Simulation summary

Formula, Space group, Method, Closest Te–Cl contact distance [Å], Closest Te–Br contact distance [Å], Closest K–Cl contact distance [Å]
K₂TeBr₂Cl₄, "I4/m, no. 87", r2SCAN+rVV10, 2.55, 2.72, 3.27